Computed values

ZrSi2-type HfSi2 by r2SCAN -> unit cell volume 194.2 Å³, number of atoms in the cell 12
MgSc2Ta in Cmmm by HSE12s (remark: doubtful: it relaxed to a cell whose proportions differ from the given one's by over 8%) -> unit cell volume 178.6 Å³, number of atoms in the cell 8, volume per atom 22.32 Å³
V2CrFe in Fm-3m by vdW-DF -> unit cell volume 197.4 Å³, number of formula units Z 4, volume per atom 12.34 Å³
V3Se2 in I4/mmm by vdW-DF3-opt1 -> unit cell volume 161.5 Å³, number of formula units Z 2
TiP2S6 in R3 by PET-OMAD-S+D3(BJ) (machine-learned potential) -> unit cell volume (hexagonal axes) 527.1 Å³, number of formula units Z 3
Ca3Sc2O6 in I4/mmm by PBEsol -> unit cell volume (22 atoms) 298.5 Å³, volume per atom 13.57 Å³
Cs2LiGdCl6 elpasolite by r²SCAN+rVV10 -> unit cell volume 1135 Å³, number of atoms in the cell 40
Fe8Ga in P-3m1 by r2SCAN -> unit cell volume (9 atoms) 106.6 Å³, volume per atom 11.85 Å³
Tl3Cu2O4 in C2/c by r2SCAN -> unit cell volume 625.0 Å³, number of atoms in the cell 36
TaNbO4 in Pmmm by PBEsol -> unit cell volume (12 atoms) 140.1 Å³
MgPH in C2 by HSE06 -> unit cell volume (12 atoms) 208.3 Å³
Hf2TiRuN4 in Pmmm by PET-OMat-S (machine-learned potential) -> unit cell volume (8 atoms) 86.46 Å³
SrPd4Al8 in I4/mmm by r²SCAN+rVV10 -> unit cell volume 426.1 Å³, number of atoms in the cell 26, volume per atom 16.39 Å³
In2V2O7 in Fd-3m by r2SCAN -> unit cell volume 952.2 Å³, number of formula units Z 8
PtRh in R-3m by r²SCAN+SOC -> unit cell volume (hexagonal axes, Z = 3) 87.11 Å³
MoRh8 in I4/mmm by PET-MAD-S 1.6 (machine-learned potential) -> unit cell volume (Z = 2) 249.0 Å³
Mg2Fe(CN)6 in P-31m by r2SCAN -> unit cell volume 195.9 Å³, number of formula units Z 1, volume per atom 13.06 Å³
InAl4NSb4 in R3m by PBEsol -> unit cell volume (hexagonal axes) 787.4 Å³, number of atoms in the cell 30, volume per atom 26.25 Å³
ScAgO3 in P63cm by PET-OMAD-S (machine-learned potential) -> unit cell volume (30 atoms) 363.2 Å³
ZnVO3 in P-1 by PBEsol -> unit cell volume 136.8 Å³, number of atoms in the cell 10
ZnSnAsP in Cc by r2SCAN -> unit cell volume 382.3 Å³, number of atoms in the cell 16
CoAu2CuSn4 in P3m1 by PET-OMat-S (machine-learned potential) -> unit cell volume 165.8 Å³, number of atoms in the cell 8
Ba3Bi2Te2S4 in R-3m by r²SCAN+rVV10 -> unit cell volume (hexagonal axes) 1066 Å³, number of atoms in the cell 33
Li2ScTaS4 in P2/m by PET-MAD-S 1.6 (machine-learned potential) -> unit cell volume (Z = 1) 134.5 Å³, volume per atom 16.81 Å³
Zr4Ta4Rh in I4/mmm by HSE12s -> unit cell volume (18 atoms) 347.0 Å³
ZrZn2Ge in P4/mmm by PBEsol -> unit cell volume 64.35 Å³, number of atoms in the cell 4, volume per atom 16.09 Å³
Nb2WSi3C6 in P3m1 by r2SCAN -> unit cell volume (12 atoms) 144.8 Å³
LiFe2IO6 in R3 by HSE06 -> unit cell volume (hexagonal axes) 345.1 Å³, number of atoms in the cell 30
ZnSiO3 in R3m by vdW-DF-C09 -> unit cell volume (hexagonal axes) 151.8 Å³, number of atoms in the cell 15, volume per atom 10.12 Å³
Hf2Sn3Te10 in P-3m1 by rev-vdW-DF2 -> unit cell volume (15 atoms) 473.2 Å³
Mg2AuTaO6 in P21/m by r2SCAN -> unit cell volume 227.2 Å³, number of formula units Z 2
InAlPSb in Pm by SevenNet-l3i5 (machine-learned potential) -> unit cell volume 224.5 Å³, number of formula units Z 2, volume per atom 28.06 Å³